When hexagonal NiCu (space group P-6m2) is calculated with DFT (r2SCAN), the density is 9.31 g/cm³, the energy above competing phases is 56 meV/atom, the cohesive energy is 4.22 eV/atom and the states at Fermi level is 0.58 per eV per atom.